Calculations on Ba3Al2P4 in C2/c with HSE06 + SOC yield a Seebeck coefficient S of the undoped material in its most conductive direction at 900 K of 491 uV/K, an intrinsic S at T = 900 K along the principal axis with the second-largest σ of -621 uV/K and a Seebeck coefficient α without doping (third most conductive axis, T = 900 K) of -422 uV/K.
Calculations on Rb2Hg2PdCl8 in C2/m with r2SCAN + SOC (remark: The holes are so heavy that they may hop rather than move in bands, which the calculation assumes) yield a Seebeck coefficient S of the undoped material in its most conductive direction at 900 K of -1089 uV/K.